Simulation summary

According to optB86b-vdW, CrB-type NbB (Cmcm) has a unit-cell volume of 91.12 Å³ and a number of atoms in the cell of 8.
At the r2SCAN+rVV10 level, Zn2GeP2Te (I-4m2) shows a unit-cell volume of 266.6 Å³ and a number of atoms in the cell of 12.
At the MACE-MPA-0 (machine-learned potential) level, ZrAgPdAu (Pmmm) shows a unit-cell volume (4 atoms) of 73.69 Å³.
At the r2SCAN+U level, K2CoCl2F4 (C2/m, monoclinic) shows a unit-cell volume of 332.3 Å³, a number of atoms in the cell of 18 and a volume per atom of 18.46 Å³.
At the r2SCAN meta-GGA level, Ta3Ir4Ti (P4/mmm, tetragonal) shows a unit-cell volume (Z = 1) of 125.1 Å³ and a volume per atom of 15.64 Å³.
According to MACE-MPA-0 (machine-learned potential), Cd2Mg3ZnO6 (P1) has a unit-cell volume of 164.5 Å³ and a number of atoms in the cell of 12.
At the SevenNet-l3i5 (machine-learned potential) level, neodymium cuprate (Nd2CuO4) (I4/mmm, tetragonal) shows a unit-cell volume of 194.8 Å³, a number of formula units Z of 2 and a volume per atom of 13.91 Å³.
According to BEEF-vdW, NbRhP (Pnma, orthorhombic) has a unit-cell volume of 172.6 Å³, a number of atoms in the cell of 12 and a volume per atom of 14.38 Å³.
At the DFT (PBEsol) level, CdRuP2 (R3m, rhombohedral) shows a unit-cell volume (hexagonal axes, 12 atoms) of 243.3 Å³ and a volume per atom of 20.27 Å³.
According to HSE06 hybrid DFT, thallium hafnium bromide (Tl2HfBr6) (C2/m, monoclinic) has a unit-cell volume (18 atoms) of 635.4 Å³.
According to PET-OMAD-S (machine-learned potential), Nowotny–Juza lithium zinc phosphide has a unit-cell volume of 182.4 Å³ and a number of atoms in the cell of 12.
At the r2SCAN meta-GGA level, Fe2MnAl (I4/mmm, tetragonal) shows a unit-cell volume (Z = 2) of 101.2 Å³.
According to r2SCAN+U+rVV10, cesium manganese bromide (CsMnBr3) (Pm-3m, cubic) has a unit-cell volume (Z = 1) of 155.4 Å³.
At the r2SCAN+D3(BJ) level, ScBr2I (C2/m, monoclinic) shows a unit-cell volume (16 atoms) of 532.3 Å³ and a volume per atom of 33.27 Å³.
According to PBE+D3(BJ), ScSbSe2Te2 (P-6m2) has a unit-cell volume (Z = 1) of 160.2 Å³.
According to MACE-MPA-0 (machine-learned potential), TiTaCo4Ag2 (P-4m2, tetragonal) has a unit-cell volume (Z = 1) of 108.8 Å³.
At the r2SCAN meta-GGA level, Eu4Sb2O (I4/mmm, tetragonal) shows a unit-cell volume of 399.4 Å³ and a number of formula units Z of 2.
According to PET-OMat-S (machine-learned potential), LaYFe2CSi2 (Cm, monoclinic) has a unit-cell volume of 231.1 Å³ and a number of formula units Z of 2.
According to r2SCAN meta-GGA, TaGeSi (Fdd2, orthorhombic) has a unit-cell volume of 369.8 Å³ and a number of atoms in the cell of 24.
At the r2SCAN+U+rVV10 level, Ti2SnO4 (P21) shows a unit-cell volume (70 atoms) of 914.9 Å³ and a volume per atom of 13.07 Å³.
According to PBE+U, Ba2EuBr6 (P42/mnm, tetragonal) has a unit-cell volume of 799.2 Å³ and a number of formula units Z of 2.
At the SCAN+rVV10 level, CaMnSe2O8 (C2/m) shows a unit-cell volume (24 atoms) of 328.6 Å³ and a volume per atom of 13.69 Å³.
According to r2SCAN meta-GGA, niobium dinitride (NbN2) (Immm, orthorhombic) has a unit-cell volume of 154.4 Å³ and a number of atoms in the cell of 12.
At the r2SCAN meta-GGA level, ScSbNi2O6 (R3, rhombohedral) (remark: not the ground state) shows a unit-cell volume (hexagonal axes) of 324.5 Å³, a number of formula units Z of 3 and a volume per atom of 10.82 Å³.
At the PBE+U level, BiCrVO6 (P42nm) shows a unit-cell volume of 210.8 Å³ and a number of formula units Z of 2.
According to r2SCAN meta-GGA, PrSbTe (P4/nmm, tetragonal) has a unit-cell volume (Z = 2) of 184.1 Å³.
At the r2SCAN meta-GGA level, RbThF5 (C2/c, monoclinic) shows a unit-cell volume of 494.5 Å³, a number of atoms in the cell of 28 and a volume per atom of 17.66 Å³.
At the PBEsol+D3(BJ) level, Zn6P3Br2Cl (P31m, trigonal) shows a unit-cell volume of 264.7 Å³ and a number of atoms in the cell of 12.
At the DFT (PBEsol) level, Ge7Sn (Amm2, orthorhombic) shows a unit-cell volume of 390.0 Å³ and a number of formula units Z of 2.
At the DFT (PBEsol) level, Sr2MnO3F (P4/nmm, tetragonal) (remark: not the ground state) shows a unit-cell volume (Z = 2) of 189.8 Å³.
According to PET-OMAD-S (machine-learned potential), ordered Ga0.5In0.5As0.5Sb0.5 (Pmm2, orthorhombic) has a unit-cell volume of 113.4 Å³ and a number of atoms in the cell of 4.
According to PET-OMAD-S (machine-learned potential), In3GaN3As (Cm, monoclinic) has a unit-cell volume of 273.3 Å³ and a number of formula units Z of 2.